Computed values

formula, space group, theory, result
triclinic C4H10K2O12P4Zn2, P-1, r²SCAN+rVV10, mean Bader basin volume (K) 20.2 Å³; mean Bader basin volume (Zn) 10.7 Å³; mean Bader basin volume (H) 4.8 Å³; mean Bader basin volume (C) 10.4 Å³; mean Bader basin volume (P) 3.4 Å³; mean Bader basin volume (O) 16.9 Å³
Ca3CdSe4, P4/mmm, r²SCAN+rVV10, mean Bader basin volume (Ca) 13.6 Å³; mean Bader basin volume (Cd) 18.8 Å³; mean Bader basin volume (Se) 35.2 Å³
triclinic C15H5BBr2Cl4F2N2O, P-1, r²SCAN+rVV10, mean Bader basin volume (C) 9.5 Å³; mean Bader basin volume (H) 6.4 Å³; mean Bader basin volume (B) 1.2 Å³; mean Bader basin volume (O) 12.4 Å³; mean Bader basin volume (N) 11.7 Å³; mean Bader basin volume (Br) 34.0 Å³
rhombohedral ScCoNi2Ga4, R-3m, r²SCAN, mean Bader basin volume (Sc) 12.1 Å³; mean Bader basin volume (Co) 11.8 Å³; mean Bader basin volume (Ni) 14.1 Å³; mean Bader basin volume (Ga) 15.3 Å³
orthorhombic SrY2S4, Pnma, r²SCAN, mean Bader basin volume (Sr) 18.9 Å³; mean Bader basin volume (Y) 14.5 Å³; mean Bader basin volume (S) 31.1 Å³
Au5Si, Cm, r²SCAN, mean Bader basin volume (Au) 18.9 Å³; mean Bader basin volume (Si) 10.9 Å³
orthorhombic La3Sb2Se, Fddd, r²SCAN+rVV10, mean Bader basin volume (La) 24.2 Å³; mean Bader basin volume (Sb) 43.5 Å³; mean Bader basin volume (Se) 35.8 Å³
rhombohedral Li7N2I, R3m, r²SCAN, mean Bader basin volume (Li) 3.6 Å³; mean Bader basin volume (N) 29.1 Å³; mean Bader basin volume (I) 54.0 Å³